Calculated properties

Q: What does PBE give for the magnesium manganese germanide MgMnGe in P4/nmm (remark: other calculations of this phase find no net moment)?
A: The net moment per formula unit is 2.00 μB.

Q: What does r²SCAN give for the zirconium oxide Zr₃O in P6₃22?
A: The total spin moment is 0.00 μB per formula unit.

Task: estimate the r2SCAN+U+rVV10 result for the silver cobalt bromide Ag₂CoBr₄ in I-42m.
Answer: magnetic moment 0.00 μB/formula unit

Task: estimate the r2SCAN+rVV10 result for Na2ZnTe2 in Ibam.
Answer: total spin moment 0.00 μB per formula unit

Q: What does r²SCAN give for KIn3Ta3WO12 in R-3m?
A: The total magnetic moment per formula unit is 0.00 μB.

Q: What does PBEsol give for MnFePdNi5 in Amm2 (remark: another spin order may be lower)?
A: The total magnetic moment per formula unit is 9.78 μB.

Q: What does PBE give for rutile VO2 in P42/mnm?
A: The net magnetic moment is 0.99 μB per formula unit.

Task: estimate the PBEsol result for the platinum antimonide Pt₄Sb in I4/m.
Answer: total magnetic moment 0.00 μB per formula unit

Q: What does PBEsol give for Mg4MoN4 in P-43m (remark: doubtful; another spin order may be lower)?
A: The net moment is 1.51 μB per formula unit.

Q: What does r²SCAN give for the lithium neptunium vanadium selenide Li₃NpV₂Se₆ in P-1?
A: The net magnetic moment per formula unit is 8.00 μB.

Task: estimate the PBEsol result for Ni₉Fe₂Sn intermetallic in Immm (remark: another spin order may be lower).
Answer: magnetic moment 8.92 μB/formula unit

Task: estimate the r2SCAN+U result for the cesium cobalt scandium fluoride Cs₂Co₃ScF₁₂ in P-1.
Answer: net magnetic moment 4.00 μB per formula unit